| formula | symmetry | theory | result |
|---|---|---|---|
| SrMgTi2N4 | P4mm | MACE-MPA-0+D3(BJ) (machine-learned potential) | unit cell volume 106.9 Å³; number of atoms in the cell 8 |
| MnCoPd2Pt8 | I4mm, #107 | PBEsol | unit cell volume (24 atoms) 345.8 Å³ |